First-principles data

r²SCAN predicts that CaMg2SbN [P4/mmm] (at 600 K) has a frequency below which heat is carried (50%) of 93 cm-1 and a frequency below which heat is carried (90%) of 268 cm-1.
r2SCAN+U gives manganese metagermanate ilmenite (T = 300 K) a frequency below which heat is carried (50%) of 78 cm-1 and a frequency below which heat is carried (90%) of 195 cm-1.
r²SCAN predicts that trigonal NaLiSiF$_{6}$ [P312] (T = 300 K) has a frequency below which heat is carried (50%) of 68 cm-1 and a frequency below which heat is carried (90%) of 148 cm-1.
r²SCAN predicts that trigonal Ni$_{2}$In$_{3}$ [P$\bar{3}$m1] (T = 600 K) has a frequency below which heat is carried (50%) of 57 cm-1 and a frequency below which heat is carried (90%) of 138 cm-1.
r²SCAN gives gamma-Na2BeF4 [Pnma] (at 300 K) a frequency below which heat is carried (50%) of 65 cm-1 and a frequency below which heat is carried (90%) of 159 cm-1.
r²SCAN predicts that rhombohedral La$_{2}$MgSiO$_{6}$ [R$\bar{3}$] (T = 300 K) has a frequency below which heat is carried (50%) of 111 cm-1 and a frequency below which heat is carried (90%) of 480 cm-1.
r²SCAN gives cubic strontium yttrate [Fd$\bar{3}$m] (T = 300 K) a frequency below which heat is carried (50%) of 58 cm-1 and a frequency below which heat is carried (90%) of 152 cm-1.
r²SCAN predicts that AgZn2GaS4 [I-42m] (at 600 K) has a frequency below which heat is carried (50%) of 33 cm-1 and a frequency below which heat is carried (90%) of 121 cm-1.
r2SCAN+rVV10 gives trigonal Mg$_{2}$Ga$_{2}$Te$_{5}$ [P$\bar{3}$m1] (T = 300 K) a frequency below which heat is carried (50%) of 42 cm-1 and a frequency below which heat is carried (90%) of 76 cm-1.
r2SCAN+rVV10 predicts that monoclinic antimony(V) fluoride [C2/c] (T = 300 K) has a frequency below which heat is carried (50%) of 59 cm-1 and a frequency below which heat is carried (90%) of 279 cm-1.
r2SCAN+rVV10 gives Cs4Pa3US12 [Im-3m] (at a temperature of 300 K) a frequency below which heat is carried (50%) of 68 cm-1 and a frequency below which heat is carried (90%) of 117 cm-1.
r2SCAN+rVV10 predicts that monoclinic BiAuO$_{2}$ [P2$_{1}$/m] (T = 600 K) has a frequency below which heat is carried (50%) of 35 cm-1 and a frequency below which heat is carried (90%) of 157 cm-1.